{"formula": "LaSc₂S₄", "sg": "No. 63", "xc": "DFT (r2SCAN)", "energy above hull [meV/atom]": 3, "cohesive energy [eV/atom]": 5.73, "states at Fermi level [per eV per atom]": 0.33, "unenhanced Sommerfeld coefficient [mJ/(mol K²)]": 5.53, "density [g/cm³]": 3.98}
{"formula": "La₃PdPt₂In₃", "sg": "No. 189", "xc": "DFT (r2SCAN)", "energy above hull [meV/atom]": 0.0, "cohesive energy [eV/atom]": 4.88, "states at Fermi level [per eV per atom]": 0.82, "unenhanced Sommerfeld coefficient [mJ/(mol K²)]": 17.46, "density [g/cm³]": 9.65, "formation energy with spin-orbit coupling [eV/atom]": -1.036}
{"formula": "Ti₂CoZn₂", "sg": "No. 139", "xc": "DFT (r2SCAN)", "energy above hull [meV/atom]": 117, "cohesive energy [eV/atom]": 3.63, "states at Fermi level [per eV per atom]": 0.61, "unenhanced Sommerfeld coefficient [mJ/(mol K²)]": 7.25, "density [g/cm³]": 6.61}
{"formula": "La2Zn4AlGe3", "sg": "P-4m2", "xc": "DFT (r2SCAN)", "energy above hull [meV/atom]": 36, "cohesive energy [eV/atom]": 3.41, "states at Fermi level [per eV per atom]": 0.25, "unenhanced Sommerfeld coefficient [mJ/(mol K²)]": 6.0, "density [g/cm³]": 6.61}
{"formula": "TaNbC", "sg": "No. 62", "xc": "DFT (r2SCAN)", "energy above hull [meV/atom]": 17, "cohesive energy [eV/atom]": 7.96, "states at Fermi level [per eV per atom]": 0.19, "unenhanced Sommerfeld coefficient [mJ/(mol K²)]": 1.35, "density [g/cm³]": 11.35, "formation energy with spin-orbit coupling [eV/atom]": -0.632}
{"formula": "ErAu3", "sg": "Pmmn", "xc": "DFT (r2SCAN)", "remark": "4f levels left out", "energy above hull [meV/atom]": 0.0, "states at Fermi level [per eV per atom]": 0.32, "unenhanced Sommerfeld coefficient [mJ/(mol K²)]": 2.96, "density [g/cm³]": 16.29, "formation energy with spin-orbit coupling [eV/atom]": -0.785}
{"formula": "Li₄Th₃Si₄", "sg": "No. 71", "xc": "DFT (r2SCAN)", "energy above hull [meV/atom]": 0.0, "cohesive energy [eV/atom]": 4.44, "states at Fermi level [per eV per atom]": 0.36, "unenhanced Sommerfeld coefficient [mJ/(mol K²)]": 9.5, "density [g/cm³]": 6.43, "formation energy with spin-orbit coupling [eV/atom]": -0.555}
{"formula": "HfPdAl", "sg": "P-62m", "xc": "DFT (r2SCAN)", "energy above hull [meV/atom]": 0.0, "cohesive energy [eV/atom]": 5.45, "states at Fermi level [per eV per atom]": 0.25, "unenhanced Sommerfeld coefficient [mJ/(mol K²)]": 1.80, "density [g/cm³]": 9.97, "formation energy with spin-orbit coupling [eV/atom]": -0.766}
{"formula": "Zr₆Ir₅Cu", "sg": "No. 71", "xc": "DFT (r2SCAN)", "energy above hull [meV/atom]": 96, "cohesive energy [eV/atom]": 6.90, "states at Fermi level [per eV per atom]": 0.83, "unenhanced Sommerfeld coefficient [mJ/(mol K²)]": 23.4, "density [g/cm³]": 12.28, "formation energy with spin-orbit coupling [eV/atom]": -0.758}
{"formula": "Au₂F", "sg": "No. 129", "xc": "DFT (r2SCAN)", "energy above hull [meV/atom]": 69, "cohesive energy [eV/atom]": 3.02, "states at Fermi level [per eV per atom]": 0.12, "unenhanced Sommerfeld coefficient [mJ/(mol K²)]": 0.84, "density [g/cm³]": 14.42, "formation energy with spin-orbit coupling [eV/atom]": -0.440}
{"formula": "MnFeSi₄", "sg": "No. 123", "xc": "DFT (r2SCAN)", "energy above hull [meV/atom]": 61, "cohesive energy [eV/atom]": 4.63, "states at Fermi level [per eV per atom]": 0.34, "unenhanced Sommerfeld coefficient [mJ/(mol K²)]": 4.86, "density [g/cm³]": 4.93}
{"formula": "Mg4Pd", "sg": "I41/a", "xc": "DFT (r2SCAN)", "energy above hull [meV/atom]": 74, "cohesive energy [eV/atom]": 2.46, "states at Fermi level [per eV per atom]": 0.31, "unenhanced Sommerfeld coefficient [mJ/(mol K²)]": 3.60, "density [g/cm³]": 3.25}
{"formula": "Mg₅HfRh₆", "sg": "No. 65", "xc": "DFT (r2SCAN)", "energy above hull [meV/atom]": 0.0, "cohesive energy [eV/atom]": 4.62, "states at Fermi level [per eV per atom]": 0.38, "unenhanced Sommerfeld coefficient [mJ/(mol K²)]": 10.8, "density [g/cm³]": 8.40, "formation energy with spin-orbit coupling [eV/atom]": -0.656}
{"formula": "V₈AlGe₂", "sg": "No. 12", "xc": "DFT (r2SCAN)", "energy above hull [meV/atom]": 78, "cohesive energy [eV/atom]": 4.71, "states at Fermi level [per eV per atom]": 0.54, "unenhanced Sommerfeld coefficient [mJ/(mol K²)]": 14.0, "density [g/cm³]": 6.36}
{"formula": "Ti₆CrFe₅", "sg": "No. 71", "xc": "DFT (r2SCAN)", "energy above hull [meV/atom]": 33, "cohesive energy [eV/atom]": 4.73, "states at Fermi level [per eV per atom]": 0.58, "unenhanced Sommerfeld coefficient [mJ/(mol K²)]": 16.6, "density [g/cm³]": 6.30}
{"formula": "PtRh₃Te₈", "sg": "No. 12", "xc": "r2SCAN+rVV10", "energy above hull [meV/atom]": 18, "cohesive energy [eV/atom]": 4.09, "states at Fermi level [per eV per atom]": 0.42, "unenhanced Sommerfeld coefficient [mJ/(mol K²)]": 11.8, "density [g/cm³]": 8.70, "formation energy with spin-orbit coupling [eV/atom]": -0.445}
{"formula": "MnGaSi", "sg": "No. 139", "xc": "DFT (r2SCAN)", "energy above hull [meV/atom]": 122, "cohesive energy [eV/atom]": 3.69, "states at Fermi level [per eV per atom]": 0.42, "unenhanced Sommerfeld coefficient [mJ/(mol K²)]": 2.94, "density [g/cm³]": 6.40}
{"formula": "ScMgCuAg", "sg": "No. 216", "xc": "DFT (r2SCAN)", "energy above hull [meV/atom]": 32, "cohesive energy [eV/atom]": 3.33, "states at Fermi level [per eV per atom]": 0.59, "unenhanced Sommerfeld coefficient [mJ/(mol K²)]": 5.60, "density [g/cm³]": 5.71}
{"formula": "IrAl2", "sg": "Cmcm", "xc": "DFT (r2SCAN)", "energy above hull [meV/atom]": 0.0, "cohesive energy [eV/atom]": 5.65, "states at Fermi level [per eV per atom]": 0.17, "unenhanced Sommerfeld coefficient [mJ/(mol K²)]": 1.20, "density [g/cm³]": 9.03, "formation energy with spin-orbit coupling [eV/atom]": -0.869}
{"formula": "Rh6IrZn", "sg": "C2/m", "xc": "DFT (r2SCAN)", "energy above hull [meV/atom]": 22, "cohesive energy [eV/atom]": 5.25, "states at Fermi level [per eV per atom]": 0.99, "unenhanced Sommerfeld coefficient [mJ/(mol K²)]": 18.64, "density [g/cm³]": 13.22, "formation energy with spin-orbit coupling [eV/atom]": -0.104}
{"formula": "Sr2Ag3AuSn4", "sg": "P-4m2", "xc": "DFT (r2SCAN)", "energy above hull [meV/atom]": 24, "cohesive energy [eV/atom]": 3.28, "states at Fermi level [per eV per atom]": 0.38, "unenhanced Sommerfeld coefficient [mJ/(mol K²)]": 8.9, "density [g/cm³]": 7.65, "formation energy with spin-orbit coupling [eV/atom]": -0.413}
{"formula": "Cu₅Au₂Zn₅", "sg": "No. 12", "xc": "DFT (r2SCAN)", "energy above hull [meV/atom]": 12, "cohesive energy [eV/atom]": 2.93, "states at Fermi level [per eV per atom]": 0.26, "unenhanced Sommerfeld coefficient [mJ/(mol K²)]": 7.3, "density [g/cm³]": 10.73, "formation energy with spin-orbit coupling [eV/atom]": -0.135}
{"formula": "YBi₂O₄Te", "sg": "No. 123", "xc": "DFT (r2SCAN)", "energy above hull [meV/atom]": 6, "cohesive energy [eV/atom]": 4.72, "states at Fermi level [per eV per atom]": 0.13, "unenhanced Sommerfeld coefficient [mJ/(mol K²)]": 2.40, "density [g/cm³]": 7.69, "formation energy with spin-orbit coupling [eV/atom]": -1.829}
{"formula": "La2ZrPt4Ga3", "sg": "P-4m2", "xc": "DFT (r2SCAN)", "energy above hull [meV/atom]": 56, "cohesive energy [eV/atom]": 5.55, "states at Fermi level [per eV per atom]": 0.70, "unenhanced Sommerfeld coefficient [mJ/(mol K²)]": 16.6, "density [g/cm³]": 11.12, "formation energy with spin-orbit coupling [eV/atom]": -1.059}